According to r2SCAN, Al15ZrTb4 (R-3m) has a bulk modulus of 86 GPa. At the r2SCAN+rVV10 level, In2YCaTe4 (P2/m) shows an absorption of a small sphere in water (400 to 700 nm) of 6.6 μm²/μm³ and an absorption of a small sphere in water (700 to 1350 nm) of 2.8 μm²/μm³. At the r2SCAN level, Pt3Hf3As4 (I-43d) shows an energy above hull of 102 meV/atom, a cohesive energy of 5.67 eV/atom, a density of 12.9 g/cm³ and a formation energy with spin-orbit coupling of -0.898 eV/atom. At the r2SCAN+U level, CoCuYBaO5 (P4/nmm) (remark: One compound that might be among its lowest competing phases, Cu5Co19O32 (structure by analogy, space group R3m, with 56 atoms in its primitive cell), went uncalculated, so the energy above the hull may be too low) shows an energy above hull of 8 meV/atom. According to r2SCAN+rVV10 with HSE06 band edges, an YSe(100) (Fm-3m) contact on ZnGeAs2(100) (I-42d) (remark: this method failed a lab check: a barrier's change between two metals on one substrate) has an electron barrier of 0.40 eV and a hole barrier of 0.62 eV. At the HSE06 level, the (110) surface of AgAs3O8 (C2/m) (ending in half a plane of AgAs over 2 O, from the bulk band edges) shows a surface electron affinity of 4.54 eV. According to r2SCAN, Fr3TeSe (P-6) has an energy of formation of -1.15 eV per atom. At the r2SCAN+U level, V2OF4 (C2/c) shows a Curie Weiss temperature of 725 K. At the r2SCAN level, NbCa2Na3O6 (Fddd) shows an electron density of states mass of 1.8 m_e, an effective density of conduction states at 300 K of 6.1e+19 per cm³, a distance to the next conduction band of 0.13 eV, a hole mass of 4.3 m_e, a hole density of states mass of 7.6 m_e and an effective density of valence states at 300 K of 5.2e+20 per cm³. At the r2SCAN+rVV10 level, InGaSb2(100) (P-4m2) [zincblende (110)]/La2SiO5(010) (P21/c) shows a work of separation of 0.76 J/m², a shortest distance across of 2.18 Å and an interface dipole of 1.39 eV. At the HSE06 level, Cl on O's site next to a vacancy of O in monoclinic ZrO2 (P21/c) (remark: shallow levels aren't counted) shows a lowest stable charge of -2 e. According to r2SCAN+U+rVV10, MoTlCl6 (R-3m) has an electrons per atom (filled shells, Tl 6s) of 2.0, a band centre from the valence band top (filled shells, Tl 6s) of -3.27 eV, an electrons per atom (filled shells, Tl 6p) of 0.7, an electrons per atom (filled shells, Mo 4d) of 4.4, an electrons per atom (filled shells, Cl 3p) of 5.3 and a band centre from the valence band top (filled shells, Cl 3p) of -2.35 eV.